{"compound": "Ag₂Cr₂PS₆", "space_group": "C2/m", "method": "r²SCAN", "VBM-referenced center of mass of the occupied S 3p partial DOS [eV]": -3.83}
{"compound": "Ag₂Br₈CeSr", "space_group": "P-1", "method": "r2SCAN+rVV10", "VBM-referenced center of mass of the occupied Br 4p partial DOS [eV]": -2.24}
{"compound": "Hg₅In₂Se₈", "space_group": "I-4m2", "method": "r2SCAN+rVV10", "VBM-referenced center of mass of the occupied Se 4p partial DOS [eV]": -2.30}
{"compound": "Cs3Sn2I2Cl5", "space_group": "I4/mmm", "method": "r2SCAN+rVV10", "VBM-referenced center of mass of the occupied I 5p partial DOS [eV]": -2.30, "3p-projected electron count per Cl site in the occupied bands": 5.6, "VBM-referenced center of mass of the occupied Cl 3p partial DOS [eV]": -3.93}
{"compound": "Cl₇In₂Mn₂Tl", "space_group": "C2/m", "method": "r2SCAN+U+rVV10", "VBM-referenced center of mass of the occupied In 5s partial DOS [eV]": -1.86, "5p-projected electron count per In site in the occupied bands": 0.7, "3p-projected electron count per Cl site in the occupied bands": 5.6, "VBM-referenced center of mass of the occupied Cl 3p partial DOS [eV]": -2.62}
{"compound": "Ba₄Br₁₀Pb", "space_group": "Immm", "method": "r2SCAN+rVV10", "VBM-referenced center of mass of the occupied Br 4p partial DOS [eV]": -1.14}
{"compound": "AgPH2Se2", "space_group": "C2/m", "method": "r2SCAN+rVV10", "VBM-referenced center of mass of the occupied Se 4p partial DOS [eV]": -2.75}
{"compound": "ZnGa2Te3S", "space_group": "P1", "method": "r2SCAN+rVV10", "VBM-referenced center of mass of the occupied Te 5s partial DOS [eV]": -10.86, "5p-projected electron count per Te site in the occupied bands": 4.4, "VBM-referenced center of mass of the occupied Te 5p partial DOS [eV]": -2.33, "3p-projected electron count per S site in the occupied bands": 4.7, "VBM-referenced center of mass of the occupied S 3p partial DOS [eV]": -3.31}
{"compound": "Cl₅InMnSr", "space_group": "C2/c", "method": "r2SCAN+U+rVV10", "VBM-referenced center of mass of the occupied Cl 3p partial DOS [eV]": -2.42}
{"compound": "Dy₄S₄Te₃", "space_group": "C2/m", "method": "r2SCAN+rVV10", "VBM-referenced center of mass of the occupied S 3p partial DOS [eV]": -2.33}